First-principles data

Mg23Ba6 (space group Fm-3m, cubic) | r2SCAN | unit-cell volume 3507 Å³ | number of atoms in the cell 116
Sc4SbTe4 (space group C2/m) | HSE06 | unit-cell volume (18 atoms) 497.9 Å³ | volume per atom 27.66 Å³
zinc-blende indium antimonide (space group F-43m, cubic) | PBE | unit-cell volume (8 atoms) 292.4 Å³
cobalt chloride (space group I-42d, tetragonal) | PBE (remark: not the ground state) | unit-cell volume (Z = 4) 333.8 Å³
TiSrSi2O7 (space group P2_1/c, monoclinic) | r2SCAN+rVV10 | unit-cell volume (44 atoms) 536.4 Å³
InRhTiO5 (space group Cc) | r2SCAN | unit-cell volume 364.2 Å³ | number of atoms in the cell 32
Hg5CdS6 (space group P1, triclinic) | SevenNet-0 (machine-learned potential) | unit-cell volume (Z = 1) 315.1 Å³ | volume per atom 26.26 Å³
orthorhombic lead hafnate (space group Pbam, orthorhombic) | PBEsol, at 300 K with vibrations, on the crystal relaxed again in that | unit-cell volume (40 atoms) 560.4 Å³
Cu3Ti2 (space group I4/mmm, tetragonal) | PBEsol | unit-cell volume (Z = 2) 133.7 Å³
ordered In0.5Al0.5P0.5Sb0.5 (space group Pmm2, orthorhombic) | PET-OMat-S (machine-learned potential) | unit-cell volume (8 atoms) 222.7 Å³
ScCoAgF6 (space group P-31c, trigonal) | r2SCAN+U | unit-cell volume (Z = 2) 258.7 Å³
Zn3Ta (space group Pm-3m, cubic) | revTPSS | unit-cell volume (Z = 1) 57.56 Å³ | volume per atom 14.39 Å³
BiIn3Ba (space group I4mm, tetragonal) | PET-OMAD-S (machine-learned potential) | unit-cell volume 322.9 Å³ | number of atoms in the cell 10
Ti5V3N2 (space group I4/mmm) | PBEsol | unit-cell volume 263.1 Å³ | number of formula units Z 2
GaZrPd2 (space group Fm-3m, cubic) | r2SCAN | unit-cell volume 264.5 Å³ | number of atoms in the cell 16
In5BP5Sb (space group Pmm2, orthorhombic) | MACE-MPA-0 (machine-learned potential) | unit-cell volume 301.8 Å³ | number of formula units Z 1
CaTi2Ir2 (space group I4/mmm) | r2SCAN | unit-cell volume 193.8 Å³ | number of atoms in the cell 10
TiHfC (space group Pmn2_1, orthorhombic) | PET-OMat-S (machine-learned potential) | unit-cell volume (6 atoms) 89.13 Å³
In6PtCa (space group P4/mmm, tetragonal) | r2SCAN | unit-cell volume (Z = 1) 203.2 Å³ | volume per atom 25.39 Å³
ZnSiBi2 (space group P3m1, trigonal) | PET-MAD-S 1.6 (machine-learned potential) | unit-cell volume 124.4 Å³ | number of atoms in the cell 4
SnPb2CGe2 (space group I-4m2) | PET-OMAD-S (machine-learned potential) | unit-cell volume 310.1 Å³ | number of formula units Z 2
La3N2 (space group R-3m, rhombohedral) | rVV10 | unit-cell volume (hexagonal axes, Z = 3) 351.6 Å³ | volume per atom 23.44 Å³
NbPtCu (space group P-6m2) | r2SCAN+SOC | unit-cell volume 44.41 Å³ | number of atoms in the cell 3 | volume per atom 14.80 Å³
TiMo15 (space group Pm-3m) | HISS+SOC | unit-cell volume (Z = 1) 244.9 Å³